Formula, Space group, System, Functional, Result
TaPd2Cu, No. 139, -, rev-vdW-DF2, volume per atom 14.6 Å^3/atom
Pd3Au2Ge, No. 65, -, r²SCAN, mean Bader atomic volume of palladium 15.3 Å³; mean Bader atomic volume of gold 18.0 Å³; mean Bader atomic volume of germanium 12.8 Å³
Zr2NbSn, No. 123, 119Sn Mössbauer effect, r²SCAN, isomer shift (IS) at the Sn site relative to CaSnO3 or SnO2 1.53 mm/s; Sn quadrupole splitting -0.11 mm/s; main component Vzz of the EFG tensor at Sn 1.32 ×10²¹ V/m²; η of the EFG at Sn 0.00
SbBO3, P21/c, -, r²SCAN+rVV10, heat capacity per unit mass at constant volume and 298 K 0.452 J g⁻¹ K⁻¹
CaY2In9, No. 123, -, r²SCAN, mean imaginary dielectric constant ε₂ due to interband transitions at wavelengths of 800 to 2500 nm 44
NiTeSe, No. 156, -, r²SCAN+rVV10, Re εr at 633 nm wavelength -11; absorptive part ε2 of the complex permittivity for 633 nm light 27
Tl2MnI2Br2, No. 12, -, HSE, maximum absolute site-projected moment within Mn spheres 4.51 Bohr magnetons
Y2CmN3, No. 164, -, r²SCAN, C_abs/V of a small sphere in water (400–700 nm) 11 μm²/μm³; C_abs/V of a small sphere in water (700–1350 nm) 5.1 μm²/μm³
Sc2TaCo3, No. 65, -, r²SCAN, bulk modulus 136 GPa
MnAlCr4S8, No. 216, -, r²SCAN, main component Vzz of the EFG tensor at Mn 0.00 ×10²¹ V/m²; main component Vzz of the EFG tensor at Al 0.00 ×10²¹ V/m²; main component Vzz of the EFG tensor at Cr -0.53 ×10²¹ V/m²; η of the EFG at Cr 0.00; size of the Cr NMR quadrupolar coupling CQ 1.91 MHz; highest ν_NQR(Cr) 0.956 MHz
CdSe(110) (F-43m) on top of CdS(110) (F-43m), -, -, r²SCAN+rVV10, reversible work per unit area to separate the interface into two free surfaces 1.07 J/m2; shortest interatomic distance across the interface 2.52 Å; interface dipole barrier 0.05 eV
Ba2O, No. 129, "(100) facet, 7.6 Å film", AM05, calculated band gap 0.00 eV
vanadium monoxide, No. 59, "double counting: following, kelvin: 600", r²SCAN+DMFT at 600 K, "minimum of the magnetic-ion character at the VBM and at the CBM (DMFT, 0 if gapless or if the gap is set by a wide band) 92 %"
BaZrTe3, No. 62, -, Slack's formula on r²SCAN+rVV10's elastic constants, lattice thermal conductivity at 300 K from the Slack model 1.6 W/m-K
MgIn2GeO6, R3, -, r²SCAN+U, volume per atom 11.0 Å^3/atom
Ca2Ni6SiP, No. 166, -, r²SCAN, main component Vzz of the EFG tensor at Ca -1.81 ×10²¹ V/m²; η of the EFG at Ca 0.00; size of the Ca NMR quadrupolar coupling CQ 1.78 MHz; highest ν_NQR(Ca) 0.382 MHz; main component Vzz of the EFG tensor at Ni -2.13 ×10²¹ V/m²; η of the EFG at Ni 0.97